Crystal, Space group, Case, Functional, Remark, Result
Co2MnAl, Fm-3m, -, PBEsol+DMFT at 600 K with a fixed double counting, -, relative DMFT spectral weight of the magnetic ions at the poorer gap edge (taken as 0 for no gap or a gap set by a wide band) 0.00 %; average long-lived magnetic moment of the Mn atoms from DMFT 3.23 Bohr magnetons
Y3Mg2Rh3Zn, Amm2, -, r²SCAN, -, G-modulus 34.2 GPa; modulus of elasticity 91.4 GPa; Poisson ratio 0.33; crystal density 6.38 g cm⁻³; bulk modulus B 91.6 GPa; universal anisotropy index A^U 0.51
ZrNiSi, P21/m, -, r²SCAN, -, bulk resistivity times mean free path along the axis where the product is largest 80.0 ×10⁻¹⁶ Ω m²
Dy2CF2, P-3m1, -, r²SCAN, -, average electron effective mass 0.54 m_0
Pr2SnI2, P-3m1, -, r2SCAN+rVV10, -, average volume per atom 38.7 A^3/atom
BaMn2Ti2O7, Imm2, -, r2SCAN+U, -, bulk modulus B 106 GPa
Pr2Ni2In, P4/mbm, -, r²SCAN, -, Pr 5d contribution to N(EF) in states per eV per Pr atom 0.64; Ni 3d contribution to N(EF) in states per eV per Ni atom 0.45; In 5s contribution to N(EF) in states per eV per In atom 0.045; In 5p contribution to N(EF) in states per eV per In atom 0.62
K2CeSnSe4, P2/m, -, r2SCAN+rVV10, -, energy above the hull (EAH) 43 meV/atom; E_coh 3.98 eV atom⁻¹; crystal density 4.53 g cm⁻³; E_form (SOC) -1.425 eV atom⁻¹
Ag2Zn, I4/mmm, -, r²SCAN, -, Vzz at the Ag nucleus -0.61 ×10²¹ V/m²; η of the EFG at Ag 0.07; Vzz at the Zn nucleus 0.64 ×10²¹ V/m²; η of the EFG at Zn 0.01; magnitude of the Zn quadrupole coupling constant 1.89 MHz; highest ν_NQR(Zn) 0.568 MHz
Mn2GaGe, Fm-3m, -, PET-OMat-S (machine-learned potential), -, average volume per atom 12.9 A^3/atom
B33 HfNi, -, -, r²SCAN, -, Vzz at the Hf nucleus -4.43 ×10²¹ V/m²; η of the EFG at Hf 0.71; magnitude of the Hf quadrupole coupling constant 361 MHz; highest ν_NQR(Hf) 73.2 MHz; Vzz at the Ni nucleus 5.16 ×10²¹ V/m²; η of the EFG at Ni 0.41
K2GeP2, Ibam, -, r2SCAN+rVV10 shifted to the HSE06 gap, -, "computed optical absorption onset relative to Eg 0.38 eV; lowest photon energy with direct absorption coefficient α_dir ≥ 10 μm⁻¹ 2.81 eV; linear absorption coefficient (direct transitions, 589 nm) 0.00 per μm; photovoltaic efficiency limit of a 0.5 μm film from direct optical transitions 14.2 %"
ordered ZnTe0.75Se0.25, P-43m, point defect V_Te, r2SCAN+rVV10 with HSE06 band edges, -, charge-state transition level (0/+2) referenced to the VBM 0.90 eV; charge-state transition level (0/+2) under the CBM 1.19 eV; charge-state transition level (-2/0) referenced to the VBM 1.53 eV; charge-state transition level (-2/0) under the CBM 0.56 eV
BaAg2S2, P-3m1, -, r²SCAN, -, Fröhlich polaron constant α of conduction electrons 0.927; polaron binding energy for electrons 26 meV; polaron mass for electrons 0.25 m_0; dimensionless Fröhlich hole–phonon coupling constant 1.70; polaronic binding energy of a hole 48 meV; polaron-renormalised hole mass 1.1 m_0
ZrTaAl, Imma, -, r²SCAN, -, Zr 4d orbital occupancy per atom 2.9; centre of gravity of the occupied Zr 4d states with respect to the Fermi energy -1.47 eV; Ta 5d orbital occupancy per atom 4.2; centre of gravity of the occupied Ta 5d states with respect to the Fermi energy -1.76 eV; Al 3p orbital occupancy per atom 2.4; centre of gravity of the occupied Al 3p states with respect to the Fermi energy -2.68 eV
ordered Mg0.125Zn0.875Se, F-43m, p-type conduction, r2SCAN + SOC, -, "max. power factor/τ (Seebeck magnitude ≥ 100 μV/K, T = 300 K) 7.1 ×10¹⁰ W/(m K² s)"
PbSi4C5, Imm2, -, LDA, doubtful: it includes the strain energy of another functional's geometry, E_f 0.16 eV atom⁻¹
Mg2Ag5Ga4, Immm, -, r²SCAN, -, Ag 4d contribution to N(EF) in states per eV per Ag atom 0.048; Ga 4s contribution to N(EF) in states per eV per Ga atom 0.10; Ga 4p contribution to N(EF) in states per eV per Ga atom 0.34
Ti2Co3, I4/mmm, -, r²SCAN, -, "plasma frequency 4.01 eV; Fermi-surface rms average of vF 3.68 ×10⁵ m/s; ρ0 × λ 11.8 ×10⁻¹⁶ Ω m²; ωp,min 3.47 eV; ħω_p (max) 4.26 eV; product of bulk resistivity and mean free path (ρ0λ) along the optimal axis 10.6 ×10⁻¹⁶ Ω m²"
Ru4AuAl5, P4/mmm, -, r²SCAN, -, computed SOC-corrected band gap 0.00 eV
BaAg3Se3, Cmcm, -, r2SCAN+rVV10, -, total magnetic moment per atom 0.00 μB per atom
La2PdSi3, P6/mmm, -, r²SCAN, -, average Bader volume of La 22.3 Å3; average Bader volume of Pd 23.6 Å3; average Bader volume of Si 21.3 Å3
La4AgGeO, Cmcm, -, r²SCAN, -, "bandwidth of hyperbolic dispersion 0.00 eV; mean ε2 over 800–2500 nm (interband only, no Drude term) 31"
C15H7NO3, P21, -, r2SCAN+rVV10 shifted to the HSE06 gap, -, "computed optical absorption onset relative to Eg 0.00 eV; lowest photon energy with direct absorption coefficient α_dir ≥ 10 μm⁻¹ 2.14 eV; linear absorption coefficient (direct transitions, 589 nm) 0.00 per μm; photovoltaic efficiency limit of a 0.5 μm film from direct optical transitions 20.2 %"